Calculated properties

When AlAuY₂Se₅ in P3m1 is calculated with rev-vdW-DF2, the unit-cell volume is 221.2 Å³ and the number of formula units Z is 1.

We ran DFT (r2SCAN) on CsPt2Au in R-3m and found that its unit cell volume (hexagonal axes) is 349.0 Å³ and its number of formula units Z is 3.